When orthorhombic YbB₂O₄ in Pbcn is calculated with r²SCAN, the interband ε_2 at 3 eV is 0.93 and the interband ε_2 at 5 eV is 0.63.
When the (10-14) surface of SrMn(SeO4)2 in R-3 (ending in O over O and O) is calculated with r²SCAN+U, the E_surf is 0.24 J m⁻².